DFT results

LiFeSiO4 (Pc) was studied in r2SCAN+U and HSE06 (remark: signs depend on the cell's orientation), where its piezoelectric strain constant d31 equals 1.0 pC/N, its piezoelectric strain constant d32 equals -0.8 pC/N, its piezoelectric strain constant d33 equals 0.1 pC/N and its piezoelectric strain constant d35 equals 4.2 pC/N.
Within r2SCAN and HSE06, La3FeAlS7 (P6_3) (remark: signs depend on the cell's orientation) is found to have a piezoelectric strain constant d14 of -3.2 pC/N, a piezoelectric strain constant d15 of 2.8 pC/N, a piezoelectric strain constant d31 of 18.7 pC/N and a piezoelectric strain constant d33 of -53.3 pC/N.
Fe-langasite Ba3Fe3TaSi2O14 was studied in r2SCAN+U and HSE06 (remark: signs depend on the cell's orientation), where its piezoelectric strain constant d11 equals -6.8 pC/N and its piezoelectric strain constant d14 equals 2.2 pC/N.
BaCaZnAs2 (Cmc2_1) was studied in r2SCAN+rVV10 and r2SCAN (remark: signs depend on the cell's orientation), where its piezoelectric strain constant d15 equals 5.1 pC/N, its piezoelectric strain constant d24 equals 14.3 pC/N, its piezoelectric strain constant d31 equals 2.6 pC/N, its piezoelectric strain constant d32 equals 13.5 pC/N and its piezoelectric strain constant d33 equals -22.5 pC/N.
Within r2SCAN, MgBe2S3 (Cc) (remark: signs depend on the cell's orientation) is found to have a piezoelectric strain constant d11 of 0.6 pC/N, a piezoelectric strain constant d12 of -1.3 pC/N, a piezoelectric strain constant d13 of 0.6 pC/N, a piezoelectric strain constant d15 of -0.6 pC/N, a piezoelectric strain constant d24 of -1.2 pC/N and a piezoelectric strain constant d26 of -1.8 pC/N.
InSe3 (P1) was studied in r2SCAN+rVV10 and r2SCAN (remark: signs depend on the cell's orientation), where its piezoelectric strain constant d11 equals 7.1 pC/N, its piezoelectric strain constant d12 equals -5.0 pC/N, its piezoelectric strain constant d13 equals -13.2 pC/N, its piezoelectric strain constant d14 equals -38.6 pC/N, its piezoelectric strain constant d15 equals 1.3 pC/N and its piezoelectric strain constant d16 equals -9.4 pC/N.
Within r2SCAN, Mg2ScNbO6 (R3) (remark: signs depend on the cell's orientation) is found to have a piezoelectric strain constant d11 of -0.2 pC/N, a piezoelectric strain constant d14 of 2.8 pC/N, a piezoelectric strain constant d15 of 12.6 pC/N, a piezoelectric strain constant d22 of 3.4 pC/N, a piezoelectric strain constant d31 of -0.7 pC/N and a piezoelectric strain constant d33 of 2.1 pC/N.
Within r2SCAN+rVV10 and r2SCAN, Sn3As4 (P-43m) (remark: signs depend on the cell's orientation) is found to have a piezoelectric strain constant d14 of 8.6 pC/N.
manganese thiogallate (I-4) was studied in r2SCAN and HSE06 (remark: signs depend on the cell's orientation), where its piezoelectric strain constant d14 equals -2.6 pC/N, its piezoelectric strain constant d15 equals 0.1 pC/N, its piezoelectric strain constant d31 equals -1.4 pC/N and its piezoelectric strain constant d36 equals -6.4 pC/N.
Within r2SCAN, K3O(NO2) (I4cm) (remark: signs depend on the cell's orientation) is found to have a piezoelectric strain constant d15 of 2.8 pC/N, a piezoelectric strain constant d31 of -3.4 pC/N and a piezoelectric strain constant d33 of 5.8 pC/N.
europium calcium oxyborate (Cm) was studied in r2SCAN and HSE06 (remark: signs depend on the cell's orientation), where its piezoelectric strain constant d11 equals 1.8 pC/N, its piezoelectric strain constant d12 equals 3.3 pC/N, its piezoelectric strain constant d13 equals -3.2 pC/N, its piezoelectric strain constant d15 equals 6.4 pC/N, its piezoelectric strain constant d24 equals 9.2 pC/N and its piezoelectric strain constant d26 equals 15.9 pC/N.